Crystal, Functional, Characteristic Debye temperature Θ [K], lab value
chalcopyrite ZnGeAs2, HSE06+D3, 340, Debye temperature 263 K (from elastic constants)